formula  space group  case  method  remark  result  measured
TiC  P63/mmc  -  BLYP  -  K_0 208 GPa  TiC (cubic, Fm-3m): bulk modulus 242 GPa (polycrystal, 293 K)
InGaZnO4 (indium gallium zinc oxide)  P2/m  F–Li defect pair (F_O–Li_Zn), ordered arrangement of the alloy atoms  HSE06 hybrid DFT  shallow levels aren't counted  maximum stable defect charge q 2 e; most negative stable charge state 0 e  -
Ca2Pd4AgGa3  P-4m2  -  r2SCAN meta-GGA  -  elastic stiffness constant C11 105 GPa; elastic stiffness constant C12 80.7 GPa; elastic stiffness constant C13 89.5 GPa; elastic stiffness constant C33 137 GPa; elastic stiffness constant C44 25.7 GPa; elastic stiffness constant C66 37.8 GPa  -
TlCaScBr6  P-31c  -  r²SCAN+rVV10  -  first-neighbor distance r(Sc–Br) 2.66 Å; first-neighbor distance r(Ca–Br) 2.87 Å; first-neighbor distance r(Tl–Br) 3.25 Å  -
RbCaPuCl6  P-31c  -  r²SCAN+U  -  chlorine 3p band centre (filled states only, valence band top at zero) -2.69 eV  -
CaY2O4  Fd-3m  at 600 kelvin  r2SCAN meta-GGA  -  phonon frequency below which 50% of the heat is carried 60 cm^-1; phonon frequency below which 90% of the heat is carried 153 cm^-1  -
VRhIrZn  F-43m  -  r2SCAN meta-GGA  -  ε_2^inter(0.5 eV) 59; ε_2^inter(0.75 eV) 28; ε_2^inter(1 eV) 25; ε_2^inter(1.25 eV) 30; ε_2^inter(1.5 eV) 29; ε_2^inter(2 eV) 32  -
Au5In  P2/m  -  r2SCAN meta-GGA  -  lattice parameter along the a axis 4.156 Å; unit cell dimension b 4.146 Å; unit cell dimension c 6.612 Å; mass per unit volume 16.82 g/cm^3; mean nearest-neighbour (NN) spacing 2.914 Å; conventional unit-cell parameter β 107.7 deg  -